Calculated properties

- WHfMn2O8 in Cmmm, #65: HSE06 hybrid DFT calculated electronic band gap 2.7 eV
- InPt4Pr in F-43m, #216: r2SCAN meta-GGA reflectivity at 450 nm 59 %, reflectivity at 550 nm 60 %, reflectivity at 633 nm 56 %, reflectivity at 650 nm 55 %
- BaSiAs2 in I-42d, #122, temperature: 600, bands: hse06, carriers: holes, doping: 19: strained cells' stresses (r2SCAN+rVV10) input longitudinal modulus for the AMSET calculation 88 GPa
- PbSiS4 in I-4, #82: r2SCAN meta-GGA (remark: without LO-TO splitting) highest Γ-point phonon frequency 531 cm-1
- Ni9Ba2B6 in R-3c, #167: r2SCAN meta-GGA unscreened Drude plasma energy 2.45 eV, lowest bare plasma energy over all polarisations 2.11 eV, ħω of the lowest plasmon 17.11 eV, αs (opaque sample) 48 %, daylight transmission at 10 nm thickness 30 %, width of the hyperbolic region 0.00 eV
- palmierite-type V2Sr3O8, electrons: r2SCAN + SOC Seebeck coefficient (1e+18 cm⁻³ doping, 300 K) -694 uV/K, Seebeck coefficient (1e+19 cm⁻³ doping, 300 K) -496 uV/K, Seebeck coefficient (1e+20 cm⁻³ doping, 300 K) -300 uV/K, Seebeck coefficient (1e+21 cm⁻³ doping, 300 K) -118 uV/K
- Al3Zn2Ba2 in C2/m, #12: r2SCAN meta-GGA imaginary dielectric function ε2 (interband only) at 3 eV 13, imaginary dielectric function ε2 (interband only) at 5 eV 4.5
- orthorhombic BeSiN2, temperature: 300: Boltzmann equation in r2SCAN lattice thermal conductivity (κxx + κyy + κzz)/3 at 300 K (r2SCAN, BTE) 144.44 W/(m K), lattice thermal conductivity along the least conductive direction at 300 K (r2SCAN) 140.2 W/(m K), r2SCAN Boltzmann-transport lattice thermal conductivity anisotropy (highest/lowest direction) at 300 K 1.06, mean relative spectral width of the phonon modes at 300 K from Boltzmann transport theory at the r²SCAN level 0.16 %, fractional contribution of intermode tunnelling to κph at T = 300 K from the phonon Boltzmann equation in r2SCAN 0.18 %
- InPd5Y2 in I4mm, #107: r2SCAN meta-GGA heat of formation -0.8 eV atom⁻¹
- BiCa2Sb2 in Immm, #71, (100)-plane biaxial strain: -2.4%: r2SCAN meta-GGA distance from Sb to its farthest first-shell neighbor 3.351 Å, (100) out-of-plane strain 2.202 %
- CeLi2Cs2Se4 in C2/m, #12: r2SCAN+rVV10 shifted to the HSE06 gap calculated optical absorption onset relative to Eg 0.46 eV, photon energy at which the direct absorption coefficient reaches 10 μm⁻¹ 2.59 eV, α at 589 nm (direct transitions only) 0.26 per μm, η_max of an ideal 0.5 μm thick solar cell (direct transitions only) 14.8 %
- Sn2Mg5Ca in Immm, #71: r2SCAN meta-GGA product of resistivity and electron mean free path along the least favourable axis 40.7 ×10⁻¹⁶ Ω m²
- ZrIrCuAl in P42/mmc: DFT (PBEsol) 589 nm reflectivity 56.21 %, refractive index n (λ = 589 nm) 2.827, imaginary refractive index (589 nm) 3.343, refractive index n (λ = 193 nm) 1.558, imaginary refractive index (193 nm) 2.520
- Zn2MoHf2 in Cmmm, #65: r2SCAN meta-GGA magnitude of the Mo quadrupole coupling constant 1.56 MHz, highest nuclear quadrupole resonance frequency of molybdenum 0.467 MHz, main component Vzz of the EFG tensor at Zn 6.27 ×10²¹ V/m², EFG asymmetry parameter η at the Zn site 0.69, magnitude of the Zn quadrupole coupling constant 18.5 MHz, highest nuclear quadrupole resonance frequency of zinc 5.15 MHz
- Ti5CuSn3 in P63/mcm: r2SCAN meta-GGA volume dependence of the magnetic moment, ∂ln m/∂ln V 1.95, bulk modulus under hydrostatic loading 119 GPa
- Hf2Ta3VC6 in P-3m1: MS1 V/N 11 A^3/atom
- ordered LiTa0.5Nb0.5O3 in R3, #146, V_Nb: r2SCAN with HSE06 band edges (remark: further charges may be stable) transition level (+3/0) above Ev 1.48 eV, transition level (+3/0) below Ec 3.62 eV, transition level (0/−5) above Ev 2.35 eV, transition level (0/−5) below Ec 2.75 eV
- AuCu2Pd6 in Fmmm, #69: r2SCAN meta-GGA average interband ε₂ between 800 and 2500 nm 40
- CdPb4Se2Te3 in R3m, #160: r2SCAN+rVV10 average electron effective mass 0.19 mₑ
- 2H-MoTe2 in P63/mmc, electrons: r2SCAN + SOC (remark: The undoped crystal's own electrons and holes change the coefficient by 10 μV/K or more up to 10¹⁹ per cm³ at 900 K, and the second set's often at heavier doping and lower temperature too. Those values hang on the gap, and on giving electrons and holes the same relaxation time. r2SCAN usually makes a gap too narrow. HSE06 gives these bands a gap of 1.15 eV) maximum power factor divided by relaxation time at 300 K 26 ×10¹⁰ W/(m K² s), maximum power factor divided by relaxation time at 600 K 60 ×10¹⁰ W/(m K² s), maximum power factor divided by relaxation time at 900 K 80 ×10¹⁰ W/(m K² s)
- MgSb2F8 in C2/m, #12: r2SCAN+rVV10 average QTAIM charge of Mg 1.80 e, average QTAIM charge of Sb 2.29 e, average QTAIM charge of F -0.80 e
- Al2NiLa8 in C2/m, #12: r2SCAN meta-GGA DOS at the Fermi level 0.96 per eV per atom
- Zn15Pd in P-6m2, #187: r2SCAN meta-GGA (remark: metallic, and in good metals electrons carry most of the heat) B/G 2.16, vl 4.58 km s⁻¹, vt 2.45 km s⁻¹, average sound speed v_avg 2.74 km s⁻¹, Debye temperature θD 338 K, minimal lattice thermal conductivity (k_min) 0.91 W/(m K)
- RuAgRbF6 in P312, #149: r2SCAN shifted to the HSE06 gap calculated optical absorption onset relative to Eg 0.00 eV, photon energy at which the direct absorption coefficient reaches 10 μm⁻¹ 3.59 eV, α at 589 nm (direct transitions only) 0.00 per μm, η_max of an ideal 0.5 μm thick solar cell (direct transitions only) 6.4 %